First-principles data

According to r2SCAN, RhPdZn2 (space group P4/mmm, #123) has a states at the Fermi level of 0.21 per eV per atom.
At the r2SCAN level, Mo3Re2C (space group P4132) shows a states at the Fermi level of 0.80 per eV per atom.